1. Cu3Lu3S5Se (P31m, trigonal), shear strain of +3% between the [1-100] and [11-20] directions: r²SCAN+D4 hole eff. mass (directional harmonic avg.) 0.506 m_0, strain-induced change in total energy 2.630 meV atom⁻¹, stress in shear 1.429 GPa
2. ScRh2P2 (I4/mmm): r²SCAN CIELAB lightness 77, a* coordinate in CIELAB color space -1, colour coordinate b* 5, chroma C* 5
3. gamma-nickel, calculated at 300 K: r²SCAN phonon frequency below which 50% of the heat is carried 173 1/cm, phonon frequency below which 90% of the heat is carried 234 1/cm
4. CuGa3Sr4 (Pmm2, orthorhombic): r²SCAN ⟨V_Bader⟩(Sr) 23.9 Å^3, ⟨V_Bader⟩(Cu) 33.4 Å^3, ⟨V_Bader⟩(Ga) 38.3 Å^3
5. KS2Sb (P21/c, monoclinic), (001) facet: r²SCAN+rVV10 surface energy 0.29 J m-2
6. magnesium telluride (MgTe) (R3m, rhombohedral): r²SCAN+rVV10 and r²SCAN position of the strongest infrared absorption band 243 1/cm, intensity of the strongest infrared line 326 km/mol, total infrared intensity 523 km/mol, highest polar LO phonon frequency 292 1/cm; vs measured: MgTe (phase not stated): zone-centre LO phonon 292 cm⁻¹ (300 K, Raman spectroscopy)
7. O2SbY2 (I4/mmm, tetragonal): r²SCAN real dielectric function ε_1(633 nm) 0.36, imaginary part of the relative permittivity at 633 nm 0.38
8. B2GeMg2Rh5 (P4/mbm, tetragonal), holes: r²SCAN with spin–orbit coupling (remark: The undoped crystal's own electrons and holes change the coefficient by 10 μV/K or more up to 10²⁰ per cm³ at 300 K, up to 10²⁰ at 600 K and up to 10²¹ at 900 K, and the second set's often at heavier doping and lower temperature too. Those values hang on the overlap, and on giving electrons and holes the same relaxation time. r2SCAN can close a real gap) Seebeck coefficient α for a doping density of 1e+18/cm³ at 300 K 22 μV K⁻¹, Seebeck coefficient α for a doping density of 1e+19/cm³ at 300 K 22 μV K⁻¹, Seebeck coefficient α for a doping density of 1e+20/cm³ at 300 K 22 μV K⁻¹, Seebeck coefficient α for a doping density of 1e+21/cm³ at 300 K 16 μV K⁻¹
9. CsF6Pa (R-3, rhombohedral): r²SCAN (remark: without LO-TO splitting) highest phonon wavenumber at q = 0 (without LO–TO splitting) 592 1/cm
10. potassium aurate (KAuO2) (Pmmm, orthorhombic): r²SCAN (remark: without LO-TO splitting) highest phonon wavenumber at q = 0 (without LO–TO splitting) 582 1/cm
11. Ca2PuRu2 (I4/mmm): r²SCAN ΔE_f -0.06 eV atom⁻¹
12. fluorine (F) (Cmce, orthorhombic), P = 1 GPa: r²SCAN+D3(BJ) softest optical mode frequency at q = 0 (negative if unstable) 33.11 1/cm
13. AgF4Y (Pnma, orthorhombic): r²SCAN principal EFG component V_zz at the Ag site 2.45 ×10²¹ V/m², silver electric field gradient (EFG) asymmetry parameter 0.61, principal EFG component V_zz at the Y site 2.42 ×10²¹ V/m², yttrium electric field gradient (EFG) asymmetry parameter 0.37
14. B2GdIr3 (P6/mmm, hexagonal): r²SCAN unscreened Drude plasma energy 3.98 eV, lowest principal unscreened plasma frequency 3.78 eV, position of the lowest plasmon resonance 19.31 eV, solar absorptance of an opaque sample 51 %, VLT (10 nm film) 25 %, hyperbolic bandwidth 0.00 eV
15. Bi4Se3 (R-3m, rhombohedral), constrained to the Sb4Se3 lattice: rVV10 calculated E_gap 0.00 eV
16. F8SSi (P-4, tetragonal), (210) facet: r²SCAN+rVV10 surface energy 0.04 J m-2
17. AuBaLaTe3 (P21/m, monoclinic): r²SCAN+rVV10 VB1–VB2 splitting 0.28 eV
18. MgS4Ta2 (Imm2, orthorhombic), (010) facet, terminated by half a layer of Mg over 2 S, from the bulk band edges: HSE06 surface electron affinity (EA) 3.46 eV
19. orthorhombic magnesium germanium nitride, (010) facet: r²SCAN+rVV10 surface energy 2.06 J m-2
20. Ga2Se2Te (R-3m), on the lattice of Sb2Se2Te: rVV10 mean density of states in a window of roughly ±0.2 eV centred on E_F 0.588 states/eV per atom
21. Bi3SbY4 (P2/c, monoclinic), As-for-Bi substitution (site 3 of 3), site fraction 1/12: HSE06 substitution energy E_sub -1.02 eV
22. Mn2Si (Immm, orthorhombic): r²SCAN magnetization M 0.00 μB per atom
23. AlInLaY (F-43m, cubic): r²SCAN plasma frequency 3.66 eV, Fermi velocity v_F (rms) 5.88 ×10⁵ m/s, product of resistivity and mean free path 24.0 ×10⁻¹⁶ Ω m²
24. MnO6Si2Sr (C2/c, monoclinic): r²SCAN+U √⟨u²⟩ per Cartesian component for Sr at 298 K 0.089 Å, √⟨u²⟩ per Cartesian component for Mn at 298 K 0.078 Å, √⟨u²⟩ per Cartesian component for Si at 298 K 0.065 Å, √⟨u²⟩ per Cartesian component for O at 298 K 0.085 Å